## TaW5Li4 (Cmmm)
r2SCAN results
remark: doubtful: the cell and its end members may not have kept one structure
energy relative to the composition-weighted average of Ta3Li2 and W3Li2 in their I4/mmm forms: 42.87 meV atom⁻¹